tetragonal LaVO4 in I41/amd, at 3 GPa / hybrid DFT (HSE06) / calculated lowest direct bandgap 4.705 eV
r-BS in R-3m / hybrid DFT (HSE06) / high-frequency dielectric constant ε∞ 5.68 / real part of the refractive index 2.38 / birefringence magnitude 0.600 / below-gap reflectance 0.167 / electronic polarisability 3.99 Å³ per formula unit
C15 YFe2 in No. 227 / HSE06+D3 / m_spin(Y) 0.70 μB / m_spin(Fe) 2.93 μB [experiment: ordered moment = 1.77 μB (MgCu2 type, for Fe)]
Hf10CrSb5 in No. 97 / DFT (r2SCAN) / D(EF) with spin-orbit interaction 0.67 per eV per atom